DFT results

[HSE06+D3] CaSc₂Se₄ [R3̄m]: unit cell volume (hexagonal axes, Z = 3) = 490.4 Å³
[r²SCAN] CaNH [Pnma]: unit cell volume (Z = 4) = 136.7 Å³, volume per atom = 11.39 Å³
[SCAN+rVV10] SiC [Cmmm]: unit cell volume (Z = 4) = 114.9 Å³
[vdW-DF3-opt2] Ti2Nb2SeS [Imma]: unit cell volume = 419.6 Å³, number of atoms in the cell = 24, volume per atom = 17.48 Å³
[GGA-PBEsol] Ti₂MnPd₂CoAl₂ [P4̄m2]: unit cell volume (Z = 1) = 107.0 Å³, volume per atom = 13.37 Å³
[r2SCAN+rVV10] Mg₂PdAgGeSb [Pmm2]: unit cell volume (Z = 1) = 121.7 Å³
[r²SCAN] IrSn2 [I4/mmm]: unit cell volume (Z = 4) = 260.5 Å³
[MACE-MPA-0 (machine-learned potential)] Cd₆S₅Se [P3m1]: unit cell volume (12 atoms) = 323.3 Å³
[GGA-PBEsol] CaAl₂HfO₆ [Imm2]: unit cell volume = 199.4 Å³, number of atoms in the cell = 20
[HISS] TaNi₄ [I4/m]: unit cell volume = 115.5 Å³, number of formula units Z = 2
[r²SCAN] NaCl-type InAs: unit cell volume (Z = 4) = 183.9 Å³
[GGA-PBEsol] LiVTe₂ [P6₃/mmc]: unit cell volume = 166.8 Å³, number of atoms in the cell = 8, volume per atom = 20.85 Å³